Simulation summary

Zr3VCN (Imm2) by r2SCAN → unit-cell volume (12 atoms) 185.4 Å³
Zn2HgSeTe2 (P3m1) by WC → unit-cell volume (6 atoms) 173.4 Å³, volume per atom 28.90 Å³
TaAlCd2O6 (P21/c) by r2SCAN → cell volume 217.6 Å³, number of formula units Z 2
Cu2MgGeTe4 (I-42m) by r2SCAN → conventional cell volume 455.0 Å³, number of formula units Z 2, volume per atom 28.44 Å³
hexagonal NbSi2 by HSE06 → volume of the unit cell (Z = 3) 129.8 Å³
Sn2K2Se5 (C2/c) by PET-OMat-S (machine-learned potential) → volume of the unit cell (36 atoms) 1149 Å³
Au2SrO4 (I41/a) by r2SCAN+U → cell volume (Z = 4) 393.1 Å³
FeHfSb (P63mc) by r2SCAN (remark: doubtful) → cell volume 110.2 Å³, number of formula units Z 2, volume per atom 18.37 Å³
Al4In2P3As3 (Cm) by MACE-MPA-0 (machine-learned potential) → unit-cell volume (Z = 2) 570.8 Å³
MnHf2Tl2F14 (C2/m) by PBE+U → cell volume 627.4 Å³, number of formula units Z 2
WTaCN (P3m1) by PET-OMat-S (machine-learned potential) → conventional cell volume (Z = 3) 130.0 Å³, volume per atom 10.83 Å³
RhRbS2 (R-3m) by LDA → cell volume (hexagonal axes, 12 atoms) 237.3 Å³, volume per atom 19.77 Å³